Simulation summary

According to LDA, LiB [P63/mmc] has a 58.4 nm reflectivity calculated with time-dependent DFT of 4.2 %, a 30.4 nm reflectivity calculated with time-dependent DFT of 0.14 %, an attenuation length at a wavelength of 58.4 nm from time-dependent DFT of 25.7 nm and an attenuation length at a wavelength of 30.4 nm from time-dependent DFT of 116.6 nm.